* HgGa4P4Se in R3m, #160: DFT (r2SCAN) modulus of elasticity in shear 43.9 GPa, Young's modulus 111 GPa, Poisson's coefficient ν 0.27, density 5.23 g/cc, bulk modulus of elasticity 78.8 GPa, elastic anisotropy (universal index) 0.67